Calculated properties

## GeSiN2O (P21)
DFT-PBEsol results
volume of the unit cell (10 atoms): 128.9 Å³